First-principles data

crystal, symmetry, expt., method, remark, total magnetic moment per atom [μ_B/atom]
orthorhombic TiRhIrCu, No. 47, -, r2SCAN, -, 0.07
Sr2VSe4, I4/mmm, -, MGGAC, -, 0.15
cubic YbCr2Al20, No. 227, -, r2SCAN, -, 0.14
orthorhombic uranium trioxide, No. 62, -, r2SCAN, -, 0.00
monoclinic Bi2PdO4, No. 14, -, r2SCAN+rVV10, -, 0.00
monoclinic HfZrMoO6, No. 8, -, rMS-RPBEl, -, 0.22
Ti4Cd3Hg, I4/mmm, -, PBEsol, -, 0.35
monoclinic BaMo2O3(PO4)(P2O7), No. 9, -, r2SCAN+U, the magnetic order is undecided, 0.05
monoclinic BaYCuO3, No. 15, -, r2SCAN, -, 0.00
hexagonal Ti2CoGa3, No. 194, -, r2SCAN, -, 0.46
tetragonal NaCu2Ga8, No. 139, -, r2SCAN, -, 0.00
Mn2CoAl, F-43m, "saturation moment per atom = 0.487 μB (inverse Heusler, arc-melted)", HLE17, -, 2.07
triclinic Zn2In2GaAs3Te2, No. 1, -, r2SCAN+rVV10, -, 0.00
orthorhombic Co3Ni5, No. 65, -, r2SCAN, -, 1.16
monoclinic Ca3Mo2O7, No. 9, -, r2SCAN+U+rVV10, -, 0.00
trigonal EuLaPd2As2, No. 164, -, PBEsol+SOC, -, 1.10